{"formula": "KSmHP3O10", "sg": "P-1", "case": "at 600 K", "xc": "r²SCAN", "lattice thermal conductivity within one 100 nm grain (a) [W/(m K)]": 0.97, "lattice thermal conductivity within one 100 nm grain (b) [W/(m K)]": 0.85, "lattice thermal conductivity within one 100 nm grain (c) [W/(m K)]": 1.0}
{"formula": "ScRbO2", "sg": "P63/mmc", "case": "evaluated at temperature T = 300 K", "xc": "r²SCAN", "lattice thermal conductivity within one 100 nm grain (a) [W/(m K)]": 7.8, "lattice thermal conductivity within one 100 nm grain (b) [W/(m K)]": 7.8, "lattice thermal conductivity within one 100 nm grain (c) [W/(m K)]": 3.5}
{"formula": "Y6TeO12", "sg": "R-3", "case": "evaluated at temperature T = 300 K", "xc": "r²SCAN", "lattice thermal conductivity within one 100 nm grain (a) [W/(m K)]": 3.8, "lattice thermal conductivity within one 100 nm grain (b) [W/(m K)]": 3.8, "lattice thermal conductivity within one 100 nm grain (c) [W/(m K)]": 4.8}
{"formula": "In4MnZnS8", "sg": "Cm", "case": "evaluated at temperature T = 600 K", "xc": "r²SCAN+rVV10", "lattice thermal conductivity within one 100 nm grain (a) [W/(m K)]": 0.51, "lattice thermal conductivity within one 100 nm grain (b) [W/(m K)]": 2.5, "lattice thermal conductivity within one 100 nm grain (c) [W/(m K)]": 2.3}
{"formula": "ordered Mg0.875Cd0.0625Zn0.0625O", "sg": "Pmmm", "case": "evaluated at temperature T = 600 K", "xc": "r²SCAN", "lattice thermal conductivity within one 100 nm grain (a) [W/(m K)]": 5.6, "lattice thermal conductivity within one 100 nm grain (b) [W/(m K)]": 5.0, "lattice thermal conductivity within one 100 nm grain (c) [W/(m K)]": 4.3}
{"formula": "Cr2MoSi6", "sg": "C222", "case": "evaluated at temperature T = 600 K", "xc": "r²SCAN", "lattice thermal conductivity within one 100 nm grain (a) [W/(m K)]": 6.4, "lattice thermal conductivity within one 100 nm grain (b) [W/(m K)]": 6.7, "lattice thermal conductivity within one 100 nm grain (c) [W/(m K)]": 8.2}
{"formula": "CuMnHfS4", "sg": "Imma", "case": "at 300 K", "xc": "r²SCAN", "lattice thermal conductivity within one 100 nm grain (a) [W/(m K)]": 2.7, "lattice thermal conductivity within one 100 nm grain (b) [W/(m K)]": 1.9, "lattice thermal conductivity within one 100 nm grain (c) [W/(m K)]": 1.5}
{"formula": "CaLaAsTe", "sg": "R3m", "case": "at 300 K", "xc": "r²SCAN+rVV10", "lattice thermal conductivity within one 100 nm grain (a) [W/(m K)]": 4.2, "lattice thermal conductivity within one 100 nm grain (b) [W/(m K)]": 4.2, "lattice thermal conductivity within one 100 nm grain (c) [W/(m K)]": 2.8}